DFT results

orthorhombic PtCr2O6 (platinum chromium oxide) [Pnnm] / r²SCAN+U / isochoric molar heat capacity at 50 K 12.6 J/(mol K) / isochoric molar heat capacity at 100 K 45.9 J/(mol K) / isochoric molar heat capacity at 200 K 117.0 J/(mol K) / isochoric molar heat capacity at 298 K 160.2 J/(mol K) / isochoric molar heat capacity at 600 K 204.3 J/(mol K) / isochoric molar heat capacity at 1000 K 216.9 J/(mol K)
tetragonal SrMg3In4 intermetallic [P4/mmm] / r²SCAN / hull distance 88 meV/atom / E_coh 2.30 eV per atom / total density of states (TDOS) at E_F 0.33 per eV per atom / unrenormalised electronic heat capacity coefficient 6.24 mJ/(mol K²) / density 5.10 g/cm^3
V3CrIr4 [Cmmm] / r²SCAN / hull distance 24 meV/atom / E_coh 6.24 eV per atom / total density of states (TDOS) at E_F 0.71 per eV per atom / unrenormalised electronic heat capacity coefficient 13.44 mJ/(mol K²) / density 14.77 g/cm^3 / E_form (SOC) -0.492 eV per atom
orthorhombic Ni3IrZn4 intermetallic [Pmmm] / r²SCAN / hull distance 4 meV/atom / E_coh 3.62 eV per atom / total density of states (TDOS) at E_F 0.27 per eV per atom / unrenormalised electronic heat capacity coefficient 5.12 mJ/(mol K²) / density 10.77 g/cm^3 / E_form (SOC) -0.246 eV per atom